[DFT (r2SCAN)] CoFe3Lu2Si4 (C222, orthorhombic): net magnetic moment = 0.00 μB per formula unit
[DFT (r2SCAN)] Sc2CBr (P63/mmc, hexagonal): total spin moment per formula unit = 0.00 μB
[r2SCAN+D4] NH4PBr4 (P21): magnetic moment = 0.00 μB per formula unit
[DFT (r2SCAN)] CuY5 (C2/m, monoclinic): total magnetic moment per formula unit = 0.00 μB
[r2SCAN+U] high-pressure δ-V2O5: total magnetic moment = 0.00 μB/formula unit
[RPBE] FeMoB2 (Pmc21, orthorhombic) (remark: another spin order may be lower): total spin moment per formula unit = 1.67 μB
[DFT (r2SCAN)] Cd2Pt2Mg3Sc5 (F-43m, cubic): net magnetic moment = 0.00 μB per formula unit
[DFT (r2SCAN)] CoBaC2O6 (R-3m, rhombohedral) (remark: other calculations of this phase find no net moment): net magnetic moment = 3.0 μB/formula unit
[DFT (PBEsol)] AlFeMn (P4/nmm, tetragonal) (remark: other calculations of this phase find no net moment): total magnetic moment = 1.85 μB per formula unit
[DFT (PBE)] Co2V2LuB (Cmm2, orthorhombic): magnetic moment = 0.00 μB/formula unit
[DFT (r2SCAN)] Mg3Si4O12 (Cc, monoclinic): net magnetic moment = 0.00 μB per formula unit
[DFT (r2SCAN)] Lu7Pt16Cu7BeAl (Imm2): net moment per formula unit = 0.00 μB
[DFT (r2SCAN)] Sc2Fe3Ge (P63/mmc): net magnetic moment = 0.00 μB per formula unit
[DFT (r2SCAN)] ZrBiO4 (P-1, triclinic): total magnetic moment = 0.00 μB/formula unit
[DFT (r2SCAN)] scheelite-type TcRbO4: total magnetic moment = 0.00 μB per formula unit
[DFT (r2SCAN)] Al3MoHf2 (Cmcm, orthorhombic): magnetic moment = 0.00 μB per formula unit
[r2SCAN+rVV10] TcFeI6 (Pm, monoclinic): total spin moment = 0.00 μB per formula unit
[DFT (PBE)] Mn3CrTe4 (P-3m1, trigonal) (remark: not the ground state): net moment = 14.63 μB/formula unit
[r2SCAN+rVV10] Hf2Se (C2/m, monoclinic): net magnetic moment = 0.00 μB/formula unit
[DFT (r2SCAN)] Heusler AlHfCu2: magnetic moment = 0.00 μB/formula unit
[r2SCAN+U] SnZr2O6 (C2/m, monoclinic): net moment per formula unit = 0.00 μB
[r2SCAN+U] VNaCl3 (R-3, rhombohedral) (remark: the magnetic order is undecided): total spin moment = 3.0 μB per formula unit
[DFT (r2SCAN)] Al2RuSi (Pmma, orthorhombic): net magnetic moment = 0.00 μB/formula unit
[DFT (r2SCAN)] Ba2AlIO6 (Fm-3m): total magnetic moment per formula unit = 0.00 μB